When Nb2InC in P-3m1 is calculated with r2SCAN meta-GGA, the unit cell volume is 129.3 Å³ and the number of atoms in the cell is 8.
We ran SevenNet-0+D3(BJ) (machine-learned potential) on ordered Hf$_{0.5}$Zr$_{0.5}$Se$_2$ in I$\bar{4}$m2 and found that its unit cell volume is 301.9 Å³ and its number of atoms in the cell is 12.